DFT results

r²SCAN gives LaNi2SnGe (space group P4/nmm) an optical reflectivity R at 450 nm of 39 %, an optical reflectivity R at 550 nm of 46 %, an optical reflectivity R at 633 nm of 48 % and an optical reflectivity R at 650 nm of 47 %.

r²SCAN gives intermetallic PtZn5 (space group P-62m, No. 189) an optical reflectivity R at 450 nm of 59 %, an optical reflectivity R at 550 nm of 53 %, an optical reflectivity R at 633 nm of 61 % and an optical reflectivity R at 650 nm of 66 %.

r²SCAN predicts that intermetallic ZrTiZnAl (space group P4mm, No. 99) has an optical reflectivity R at 450 nm of 48 %, an optical reflectivity R at 550 nm of 52 %, an optical reflectivity R at 633 nm of 54 % and an optical reflectivity R at 650 nm of 54 %.

r²SCAN gives intermetallic LaMgIn2 (space group Cmcm, No. 63) an optical reflectivity R at 450 nm of 60 %, an optical reflectivity R at 550 nm of 57 %, an optical reflectivity R at 633 nm of 57 % and an optical reflectivity R at 650 nm of 57 %.

r²SCAN predicts that In5S7 (indium sulfide) (space group C2/m, No. 12) has an optical reflectivity R at 450 nm of 24 %, an optical reflectivity R at 550 nm of 28 %, an optical reflectivity R at 633 nm of 27 % and an optical reflectivity R at 650 nm of 26 %.

r²SCAN predicts that intermetallic ScMg8 (space group I4/mmm, No. 139) has an optical reflectivity R at 450 nm of 79 %, an optical reflectivity R at 550 nm of 79 %, an optical reflectivity R at 633 nm of 79 % and an optical reflectivity R at 650 nm of 79 %.

r²SCAN predicts that intermetallic FeRh5Zn4 (space group P4/mmm, No. 123) has an optical reflectivity R at 450 nm of 55 %, an optical reflectivity R at 550 nm of 52 %, an optical reflectivity R at 633 nm of 53 % and an optical reflectivity R at 650 nm of 53 %.

r²SCAN gives W2Si (tungsten silicide) (space group I4/mcm, No. 140) an optical reflectivity R at 450 nm of 53 %, an optical reflectivity R at 550 nm of 52 %, an optical reflectivity R at 633 nm of 51 % and an optical reflectivity R at 650 nm of 52 %.

r²SCAN predicts that intermetallic SrScPt (space group P4/nmm, No. 129) has an optical reflectivity R at 450 nm of 37 %, an optical reflectivity R at 550 nm of 52 %, an optical reflectivity R at 633 nm of 58 % and an optical reflectivity R at 650 nm of 58 %.

r²SCAN predicts that intermetallic ScMg2Zr4 (space group Cmmm, No. 65) has an optical reflectivity R at 450 nm of 59 %, an optical reflectivity R at 550 nm of 58 %, an optical reflectivity R at 633 nm of 60 % and an optical reflectivity R at 650 nm of 61 %.

r²SCAN gives AlB2-type LuB2 (space group P6/mmm, No. 191) an optical reflectivity R at 450 nm of 30 %, an optical reflectivity R at 550 nm of 35 %, an optical reflectivity R at 633 nm of 35 % and an optical reflectivity R at 650 nm of 34 %.

r²SCAN predicts that As1 C2 Zr4 (space group Cmcm, No. 63) has an optical reflectivity R at 450 nm of 41 %, an optical reflectivity R at 550 nm of 40 %, an optical reflectivity R at 633 nm of 44 % and an optical reflectivity R at 650 nm of 46 %.

r2SCAN+rVV10 gives BaAg2SbAs (space group P4/nmm) an optical reflectivity R at 450 nm of 39 %, an optical reflectivity R at 550 nm of 31 %, an optical reflectivity R at 633 nm of 26 % and an optical reflectivity R at 650 nm of 27 %.

r²SCAN gives Fe7Al4Ge6 (iron aluminum germanide) (space group Im-3m, No. 229) an optical reflectivity R at 450 nm of 51 %, an optical reflectivity R at 550 nm of 56 %, an optical reflectivity R at 633 nm of 54 % and an optical reflectivity R at 650 nm of 53 %.

r²SCAN predicts that LaIrPdGe2 (space group P4/nmm) has an optical reflectivity R at 450 nm of 44 %, an optical reflectivity R at 550 nm of 46 %, an optical reflectivity R at 633 nm of 50 % and an optical reflectivity R at 650 nm of 51 %.

r²SCAN predicts that intermetallic ScMg2Au4Al (space group R-3m, No. 166) has an optical reflectivity R at 450 nm of 66 %, an optical reflectivity R at 550 nm of 69 %, an optical reflectivity R at 633 nm of 69 % and an optical reflectivity R at 650 nm of 70 %.

r²SCAN gives intermetallic AcMg2Pt (space group Cmcm, No. 63) an optical reflectivity R at 450 nm of 58 %, an optical reflectivity R at 550 nm of 59 %, an optical reflectivity R at 633 nm of 57 % and an optical reflectivity R at 650 nm of 57 %.

r²SCAN predicts that intermetallic Cu2Au2Sn (space group P4/mbm, No. 127) has an optical reflectivity R at 450 nm of 63 %, an optical reflectivity R at 550 nm of 71 %, an optical reflectivity R at 633 nm of 75 % and an optical reflectivity R at 650 nm of 76 %.

r²SCAN predicts that intermetallic Y3Ir2PtIn3 (space group P-62m, No. 189) has an optical reflectivity R at 450 nm of 53 %, an optical reflectivity R at 550 nm of 45 %, an optical reflectivity R at 633 nm of 45 % and an optical reflectivity R at 650 nm of 49 %.

r²SCAN predicts that Zr4CSb2As (space group P-3m1) has an optical reflectivity R at 450 nm of 46 %, an optical reflectivity R at 550 nm of 51 %, an optical reflectivity R at 633 nm of 55 % and an optical reflectivity R at 650 nm of 54 %.

r²SCAN gives intermetallic Ti2MnRu (space group Fm-3m, No. 225) an optical reflectivity R at 450 nm of 53 %, an optical reflectivity R at 550 nm of 53 %, an optical reflectivity R at 633 nm of 52 % and an optical reflectivity R at 650 nm of 52 %.

r²SCAN gives intermetallic SrPd2Al3 (space group P6/mmm, No. 191) an optical reflectivity R at 450 nm of 48 %, an optical reflectivity R at 550 nm of 60 %, an optical reflectivity R at 633 nm of 65 % and an optical reflectivity R at 650 nm of 67 %.

r²SCAN gives intermetallic LiSc2Mg5 (space group I4/mmm, No. 139) an optical reflectivity R at 450 nm of 60 %, an optical reflectivity R at 550 nm of 54 %, an optical reflectivity R at 633 nm of 59 % and an optical reflectivity R at 650 nm of 59 %.

r²SCAN predicts that CaScPt2Zn (space group I-4m2) has an optical reflectivity R at 450 nm of 41 %, an optical reflectivity R at 550 nm of 40 %, an optical reflectivity R at 633 nm of 41 % and an optical reflectivity R at 650 nm of 44 %.

r²SCAN predicts that La2Pt2Si (lanthanum platinum silicide) (space group Immm, No. 71) has an optical reflectivity R at 450 nm of 43 %, an optical reflectivity R at 550 nm of 49 %, an optical reflectivity R at 633 nm of 56 % and an optical reflectivity R at 650 nm of 56 %.

r²SCAN gives intermetallic Ag6AuIn (space group P4/mmm, No. 123) an optical reflectivity R at 450 nm of 81 %, an optical reflectivity R at 550 nm of 87 %, an optical reflectivity R at 633 nm of 88 % and an optical reflectivity R at 650 nm of 88 %.

r²SCAN gives intermetallic ScAl3 (space group P6_3/mmc, No. 194) an optical reflectivity R at 450 nm of 59 %, an optical reflectivity R at 550 nm of 61 %, an optical reflectivity R at 633 nm of 59 % and an optical reflectivity R at 650 nm of 58 %.

r²SCAN predicts that Ti4AlC2Sb (space group P-6m2) has an optical reflectivity R at 450 nm of 39 %, an optical reflectivity R at 550 nm of 48 %, an optical reflectivity R at 633 nm of 52 % and an optical reflectivity R at 650 nm of 54 %.

r²SCAN predicts that intermetallic La2NiZn3Ga4 (space group P-4m2, No. 115) has an optical reflectivity R at 450 nm of 52 %, an optical reflectivity R at 550 nm of 57 %, an optical reflectivity R at 633 nm of 57 % and an optical reflectivity R at 650 nm of 58 %.

r²SCAN predicts that intermetallic Cu2TiIn (space group P6_3/mmc, No. 194) has an optical reflectivity R at 450 nm of 44 %, an optical reflectivity R at 550 nm of 51 %, an optical reflectivity R at 633 nm of 49 % and an optical reflectivity R at 650 nm of 50 %.

r²SCAN predicts that intermetallic Sr3CuAg (space group C2/m, No. 12) has an optical reflectivity R at 450 nm of 57 %, an optical reflectivity R at 550 nm of 64 %, an optical reflectivity R at 633 nm of 65 % and an optical reflectivity R at 650 nm of 65 %.

r²SCAN gives La2AgZn3 (space group Fmmm) an optical reflectivity R at 450 nm of 54 %, an optical reflectivity R at 550 nm of 66 %, an optical reflectivity R at 633 nm of 67 % and an optical reflectivity R at 650 nm of 68 %.